compound, symmetry, case, functional, remark, result
SnTa2O6, #15, antisite Ta on the Sn sublattice (Ta_Sn), HSE06 hybrid DFT, further charges may be stable, ε(3+/2+) − Ev 1.28 eV; Ec − ε(3+/2+) 1.75 eV; ε(2+/+) − Ev 2.27 eV; Ec − ε(2+/+) 0.77 eV
Ti6Mn5In, #71, -, r2SCAN meta-GGA, -, mean net atomic charge of Ti from Bader analysis 0.99 e; mean net atomic charge of Mn from Bader analysis -0.97 e; mean net atomic charge of In from Bader analysis -1.11 e
FeW3(PO4)6, #1, -, r2SCAN+U shifted to the HSE06 gap, -, 589 nm refractive index along an indicatrix axis inclined at 59° to a 1.74; refractive index n for 589 nm light polarised at 26° to the c axis 1.82; principal refractive index at 589 nm (23° from b) 1.98
ordered MoSe0.5S1.5, #187, CB electrons, r2SCAN with spin–orbit coupling, "The undoped crystal's own electrons and holes change the coefficient by 10 μV/K or more up to 10¹⁹ per cm³ at 900 K, and the second set's often at heavier doping and lower temperature too. Those values hang on the gap, and on giving electrons and holes the same relaxation time. r2SCAN usually makes a gap too narrow", thermoelectric power (TEP) at 600 K with doping of 1e+18 per cubic centimetre -654 μV/K; thermoelectric power (TEP) at 600 K with doping of 1e+19 per cubic centimetre -458 μV/K; thermoelectric power (TEP) at 600 K with doping of 1e+20 per cubic centimetre -263 μV/K; thermoelectric power (TEP) at 600 K with doping of 1e+21 per cubic centimetre -106 μV/K
Ca2VO3, #164, "temperature: 300, mass of: V, mass: 200.0", "Boltzmann equation in r2SCAN, with V's mass set to 200", without scattering by spins, "directionally averaged κL at 300 K from the r2SCAN phonon BTE with one element's mass altered 15.87 W m-1 K-1; maximum directional κL at 300 K from the r2SCAN phonon Boltzmann transport equation with one element's mass modified 17.99 W m-1 K-1; lattice thermal conductivity along the least conductive direction at 300 K (BTE, r2SCAN, one element's atomic mass modified) 11.63 W m-1 K-1; ratio of maximum to minimum directional lattice thermal conductivity at 300 K from the Boltzmann transport equation with r2SCAN and an altered atomic mass for one element 1.55; isotopically pure average lattice thermal conductivity at 300 K (r2SCAN, BTE, one element's mass changed) 16.33 W m-1 K-1; lattice thermal conductivity along the a axis at 300 K from the Boltzmann transport equation in r2SCAN with the atomic mass of one element changed 17.99 W m-1 K-1"
BeO, P63mc, "Co migration by the interstitial mechanism, wurtzite, charge 0, unpaired electrons: 1", HSE06 hybrid DFT, -, migration energy for two-dimensional diffusion in the (0 0 1) plane 0.41 eV
P6/mmm TaB2(0001) on F-43m ZnSe(110), -, -, r2SCAN+rVV10, this method failed a lab check: work of separation, interface separation energy 2.34 J m⁻²
TiAuIn, P63/mmc, -, r2SCAN meta-GGA, -, DOS at the Fermi level 0.43 per eV per atom
NiRu5Al6, #71, -, r2SCAN meta-GGA, -, bulk modulus K 212 GPa
ZnSc2O4, #227, "interstitial Sc (Sc_i), growth conditions most conducive to defect formation", r2SCAN with HSE06 band edges, further charges may be stable, "formation energy (charge +3, Fermi level at VBM) -6.65 eV; formation energy (charge +2, Fermi level at VBM) -2.39 eV"
Pt2VGa, #123, -, r2SCAN meta-GGA, -, orbital-resolved DOS at EF for Pt 5d (eV⁻¹ per Pt atom) 0.23; orbital-resolved DOS at EF for V 3d (eV⁻¹ per V atom) 0.61; orbital-resolved DOS at EF for Ga 4s (eV⁻¹ per Ga atom) 0.014; orbital-resolved DOS at EF for Ga 4p (eV⁻¹ per Ga atom) 0.16
MnCu4Sn, #216, "(100) surface plane, terminated by half a layer of Mn over 2 Cu", r2SCAN meta-GGA, -, isotropic part of the surface stress tensor (positive for tension) 0.1 N/m